Calculated properties

| crystal | symmetry | system | theory | remark | result |
|---|---|---|---|---|---|
| LiGeBO4 | I-4 | - | DFT (r2SCAN) | - | calculated minimum direct energy gap 5.85 eV |
| Co2Al2Si(0001) surface | P-3m1 | no spin | DFT (r2SCAN) | - | vacuum work function 4.41 eV |
| Y3Zn2Al2Si4P | R3m | - | DFT (r2SCAN) | - | net magnetization 0.00 μB per atom |
| PbZrO3 | R-3 | - | r2SCAN+rVV10 | - | hole effective mass mh* in the (001) plane 0.78 mₑ; mh* (∥ c) 2.1 mₑ |
| alpha-bismuth sesquioxide | P2_1/c | - | DFT (PBEsol) | - | electron effective mass 0.96 mₑ |
| amorphous (ZrO2)0.613(MgO)0.312(La2O3)0.075 | - | - | r2SCAN+rVV10 | a learned potential made the glass | minimum thermal conductivity at 300 K (Cahill-Pohl model) 1.1 W m⁻¹ K⁻¹; Cahill-Pohl minimum thermal conductivity at high temperature 1.2 W m⁻¹ K⁻¹; longitudinal elastic wave speed 5.94 km/s; transverse sound velocity 3.14 km/s |
| divanadium pentoxide(0 0 1) surface | C2/m | O-terminated, with V beneath, from the bulk band edges | DFT (r2SCAN) | - | surface IP 8.86 eV |
| Ca13Ir2 | P-1 | - | DFT (r2SCAN) | - | n(Ir 5d) per atom summed over filled states 9.0; occupied Ir 5d band center relative to the Fermi level -2.09 eV |
| La3Pd2Al7 | R-3m | - | DFT (r2SCAN) | - | C_abs/V of a small sphere in water (400–700 nm) 14 μm²/μm³; C_abs/V of a small sphere in water (700–1350 nm) 5.1 μm²/μm³ |
| Sr2LaZn | P4mm | - | DFT (r2SCAN) | - | free-carrier plasma energy without interband screening 1.72 eV; minimum Drude plasma frequency over polarization directions 1.18 eV; lowest-energy plasmon 9.55 eV; quasi-static Q_LSPR (−ε1/ε2) at 633 nm 0.61; solar absorptivity of the opaque material 40 %; daylight transmission at 10 nm thickness 40 % |
| nickel(II) chromate(0 1 0) surface | Cmcm | terminated by 2 O, with Cr beneath | r2SCAN+U | - | O surface-atom displacement along the outward normal, referenced to the slab center -0.02 Å |
| Bi8Ga15IrO36 | P2 | - | r2SCANh | - | calculated Eg (with SOC) 1.92 eV; mass per unit volume 7.42 g/cm^3; decomposition energy ΔEd (compound minus competing phases) 7 meV/atom |
| Mg10Sb2Te7(11-26) surface | R-3m | - | r2SCAN+rVV10 | - | E_surf 0.62 J/m² |
| KCaF3 | Pnma | S on F's site, site 8d at 0.21 0.54 0.71, in the growth that favours it most | r2SCAN with HSE06 band edges | further charges may be stable | formation energy in the +3 charge state with the Fermi level at the valence band maximum -5.94 eV; formation energy in the +2 charge state with the Fermi level at the valence band maximum -3.58 eV; formation energy in the 0 charge state with the Fermi level at the valence band maximum 2.59 eV; formation energy in the -1 charge state with the Fermi level at the valence band maximum 7.55 eV |
| Hf2Nb2SeS3Te4 | P1 | - | MACE-MPA-0 (machine-learned potential) | doubtful: it includes the strain energy of another functional's geometry | ΔHf -0.92 eV/atom |
| MgSc2HfS6 | R3 | - | hybrid DFT (HSE06) | - | calculated minimum direct energy gap 2.85 eV; calculated Eg (with SOC) 2.60 eV; calculated min. direct gap (incl. SOC) 2.82 eV |